Computed values

Calculations on SrSn3S4 (Pm, No. 6) with r2SCAN+rVV10 yield a shear elastic modulus of 23.0 GPa, an elastic modulus of 58.3 GPa, a negative ratio of transverse to axial strain of 0.27, a ρ_calc of 4.84 g/cm³, a K of 40.8 GPa and an AU of 1.6.
With r2SCAN+rVV10, we obtain for La6Ge2TeSe3 (C2/m) a shear elastic modulus of 37.2 GPa, an elastic modulus of 93.7 GPa, a negative ratio of transverse to axial strain of 0.26, a ρ_calc of 6.17 g/cm³, a K of 65.5 GPa and an AU of 1.5.
In the lab, CoAs2 (P21/c) shows a density of 7.2 g/cm³ (monoclinic, 298 K). With DFT (r2SCAN), we obtain for cobalt diarsenide (CoAs2) (P21/c, No. 14) a shear elastic modulus of 104 GPa, an elastic modulus of 252 GPa, a negative ratio of transverse to axial strain of 0.20, a ρ_calc of 7.54 g/cm³, a K of 140 GPa and an AU of 0.67.
With DFT (r2SCAN), we obtain for CrGa4 (Pnnm) a shear elastic modulus of 19 GPa and an elastic modulus of 51 GPa.
With r2SCAN+rVV10, we obtain for Ba4TaP4 (P42/nmc, No. 137) a shear elastic modulus of 17.5 GPa, an elastic modulus of 46.4 GPa, a negative ratio of transverse to axial strain of 0.32, a ρ_calc of 4.92 g/cm³, a K of 43.9 GPa and an AU of 1.3.
With DFT (r2SCAN), we obtain for Ca2Pd3O8 (R-3m, No. 166) a shear elastic modulus of 47 GPa and an elastic modulus of 126 GPa.
With DFT (r2SCAN), we obtain for Sc6Ru5Zn (Immm, No. 71) a shear elastic modulus of 59.9 GPa, an elastic modulus of 157 GPa, a negative ratio of transverse to axial strain of 0.31, a ρ_calc of 7.03 g/cm³, a K of 138 GPa and an AU of 0.13.
With r2SCAN+rVV10, we obtain for Fe4TeSe3 (Amm2, No. 38) a shear elastic modulus of 18.3 GPa, an elastic modulus of 44.6 GPa, a negative ratio of transverse to axial strain of 0.22, a ρ_calc of 5.50 g/cm³, a K of 23.1 GPa and an AU of 1.5.
With DFT (r2SCAN), we obtain for Ba2AgAu3 (Fmmm, No. 69) a shear elastic modulus of 18.3 GPa, an elastic modulus of 48.7 GPa, a negative ratio of transverse to axial strain of 0.33, a ρ_calc of 9.42 g/cm³, a K of 43.7 GPa and an AU of 0.44.
With r2SCAN+rVV10, we obtain for ReO3-type aluminum fluoride a shear elastic modulus of 85 GPa and an elastic modulus of 212 GPa.
With DFT (r2SCAN), we obtain for MgPt2Si (Cmcm, No. 63) a shear elastic modulus of 59.5 GPa, an elastic modulus of 159 GPa, a negative ratio of transverse to axial strain of 0.33, a ρ_calc of 11.9 g/cm³, a K of 151 GPa and an AU of 1.1.
With r2SCAN+rVV10, we obtain for CuGaCr4Te8 (F-43m) a shear elastic modulus of 28.0 GPa, an elastic modulus of 72.8 GPa, a negative ratio of transverse to axial strain of 0.30, a ρ_calc of 6.28 g/cm³, a K of 61.0 GPa and an AU of 0.09.
With r2SCAN+rVV10, we obtain for NbP2Se8 (P-4n2, No. 118) a shear elastic modulus of 5.3 GPa, an elastic modulus of 14.4 GPa, a negative ratio of transverse to axial strain of 0.35, a ρ_calc of 4.23 g/cm³, a K of 15.2 GPa and an AU of 7.0.
Calculations on Mg8Sn2Si (C2/m, No. 12) with DFT (r2SCAN) yield a shear elastic modulus of 13.0 GPa, an elastic modulus of 35.2 GPa, a negative ratio of transverse to axial strain of 0.35, a ρ_calc of 3.02 g/cm³, a K of 33.7 GPa and an AU of 9.2.
Calculations on Y3Ga5 (Pnma, No. 62) with r2SCAN+rVV10 yield a shear elastic modulus of 42 GPa and an elastic modulus of 107 GPa.
With DFT (r2SCAN), we obtain for Ag9Zn2Al (P4/mmm, No. 123) a shear elastic modulus of 29.8 GPa, an elastic modulus of 81.9 GPa, a negative ratio of transverse to axial strain of 0.37, a ρ_calc of 9.44 g/cm³, a K of 107 GPa and an AU of 2.5.
Calculations on NbAsSe5 (P21/m, No. 11) with r2SCAN+rVV10 yield a shear elastic modulus of 20.9 GPa, an elastic modulus of 51.9 GPa, a negative ratio of transverse to axial strain of 0.24, a ρ_calc of 5.83 g/cm³, a K of 31.5 GPa and an AU of 1.2.
Calculations on Nb2BC (Cmcm, No. 63) with DFT-PBEsol yield a shear elastic modulus of 176 GPa and an elastic modulus of 436 GPa.
With DFT (r2SCAN), we obtain for La2CuSi2 (C2/m, No. 12) a shear elastic modulus of 39 GPa and an elastic modulus of 99 GPa.
With DFT (r2SCAN), we obtain for Ti2Co2IrPtZn2 (P-4m2) a shear elastic modulus of 71.4 GPa, an elastic modulus of 191 GPa, a negative ratio of transverse to axial strain of 0.33, a ρ_calc of 11.2 g/cm³, a K of 191 GPa and an AU of 2.0.
With r2SCAN+rVV10, we obtain for Cs2Cd2Te2S (C2/m, No. 12) a shear elastic modulus of 10.5 GPa, an elastic modulus of 27.1 GPa, a negative ratio of transverse to axial strain of 0.29, a ρ_calc of 5.01 g/cm³, a K of 21.1 GPa and an AU of 0.99.
With DFT (r2SCAN), we obtain for Mg2Ni2Sn (Immm) a shear elastic modulus of 39.0 GPa, an elastic modulus of 102 GPa, a negative ratio of transverse to axial strain of 0.31, a ρ_calc of 5.72 g/cm³, a K of 83.4 GPa and an AU of 1.6.
With DFT (r2SCAN), we obtain for La3RhAg2In3 (P-62m, No. 189) a shear elastic modulus of 22.1 GPa, an elastic modulus of 59.7 GPa, a negative ratio of transverse to axial strain of 0.35, a ρ_calc of 7.93 g/cm³, a K of 66.9 GPa and an AU of 0.27.
With DFT (r2SCAN), we obtain for ZnInP (R-3m, No. 166) a shear elastic modulus of 28.0 GPa, an elastic modulus of 69.8 GPa, a negative ratio of transverse to axial strain of 0.25, a ρ_calc of 5.58 g/cm³, a K of 45.0 GPa and an AU of 0.27.
With r2SCAN+rVV10, we obtain for K5ScO4 (Pmmn) a shear elastic modulus of 9 GPa and an elastic modulus of 25 GPa.
Calculations on TaNbAu2 (Cmm2, No. 35) with DFT (r2SCAN) yield a shear elastic modulus of 32.7 GPa, an elastic modulus of 92.4 GPa, a negative ratio of transverse to axial strain of 0.41, a ρ_calc of 15.7 g/cm³, a K of 177 GPa and an AU of 2.5.
Calculations on Sc2CuAg (Fm-3m, No. 225) with DFT (r2SCAN) yield a shear elastic modulus of 38.2 GPa, an elastic modulus of 101 GPa, a negative ratio of transverse to axial strain of 0.32, a ρ_calc of 5.86 g/cm³, a K of 92.3 GPa and an AU of 0.34.
Calculations on Tm2Co3Ga9 (Cmcm, No. 63) with DFT (r2SCAN) yield a shear elastic modulus of 76.9 GPa, an elastic modulus of 192 GPa, a negative ratio of transverse to axial strain of 0.25, a ρ_calc of 8.97 g/cm³, a K of 125 GPa and an AU of 0.08.
Calculations on LaRh2As2 (C2/m, No. 12) with DFT (r2SCAN) yield a shear elastic modulus of 41.0 GPa, an elastic modulus of 108 GPa, a negative ratio of transverse to axial strain of 0.32, a ρ_calc of 8.47 g/cm³, a K of 90.7 GPa and an AU of 2.1.
With DFT (r2SCAN), we obtain for Mg2Pd3As (R-3m, No. 166) a shear elastic modulus of 40.2 GPa, an elastic modulus of 109 GPa, a negative ratio of transverse to axial strain of 0.35, a ρ_calc of 7.36 g/cm³, a K of 119 GPa and an AU of 0.37.
Calculations on Ni5GeB (P4/mmm, No. 123) with DFT (r2SCAN) yield a shear elastic modulus of 85.4 GPa, an elastic modulus of 228 GPa, a negative ratio of transverse to axial strain of 0.33, a ρ_calc of 8.69 g/cm³, a K of 227 GPa and an AU of 0.79.
With DFT (r2SCAN), we obtain for CaHgTi2O6 (Pmc21, No. 26) a shear elastic modulus of 71 GPa and an elastic modulus of 182 GPa.